DFT results

DFT-HSE06 predicts that Sn₃As₄ (tin arsenide) (#215) has a formation energy of -0.04 eV per atom.
DFT-PBEsol gives intermetallic V₃Mn₂Fe (#164) a formation energy of -0.24 eV per atom.
DFT-r2SCAN predicts that K₂SnF₄ (potassium tin fluoride) (#9) has a formation energy of -2.75 eV per atom.
DFT-r2SCAN gives RbIn(SeO₃)₂ (#62) a formation energy of -1.38 eV per atom.